Task: estimate the SevenNet-l3i5 (machine-learned potential) result for Mn₂IrIn [F4̄3m].
Answer: volume of the unit cell (Z = 4) 243.3 Å³ and volume per atom 15.20 Å³

Task: estimate the DFT-LDA result for YRhH₆ [R3̄m].
Answer: conventional cell volume (hexagonal axes, 24 atoms) 183.9 Å³

Q: What does PET-OMAD-S (machine-learned potential) give for CPb₃ [Pm]?
A: The volume of the conventional unit cell is 346.2 Å³ and the number of atoms in the cell is 12.

Task: estimate the HSE06 hybrid DFT result for Sr₂Pd₃O₈ [R3̄m].
Answer: cell volume (hexagonal axes) 537.0 Å³ and number of formula units Z 3

Q: What does MACE-MPA-0 (machine-learned potential) give for ZrSi2 [I4/mmm]?
A: The cell volume is 98.12 Å³ and the number of formula units Z is 2.

Task: estimate the r2SCAN+rVV10 result for MgHfNi [P6̄2m].
Answer: unit-cell volume 149.7 Å³ and number of atoms in the cell 9

Q: What does DFT (PBE) give for ordered Mg₀.₅Zn₀.₅Se [P6₃mc]?
A: The unit-cell volume (8 atoms) is 202.0 Å³.

Task: estimate the r2SCAN meta-GGA result for PtGeSe [Pca2₁].
Answer: cell volume V 222.8 Å³ and number of formula units Z 4

Task: estimate the GFN1-xTB (tight binding) result for MoSSe [P3̄m1] (remark: doubtful: it relaxed to a cell whose proportions differ from the given one's by over 8%).
Answer: unit cell volume (Z = 2) 114.7 Å³

Task: estimate the r2SCAN meta-GGA result for SrCu [Pnma].
Answer: unit cell volume (Z = 4) 226.1 Å³

Task: estimate the r2SCAN+U result for Li₂MnW₂O₈ [P1̄].
Answer: volume of the conventional unit cell (13 atoms) 140.3 Å³

Q: What does DFT-LDA give for HfZrS4 [C2/m]?
A: The cell volume is 250.3 Å³ and the number of formula units Z is 2.